{"formula": "CsGaAl2Cl8", "sg": "R-3", "xc": "HSE", "calculated minimum direct band gap [eV]": 5.43, "calculated Eg^SOC [eV]": 5.41}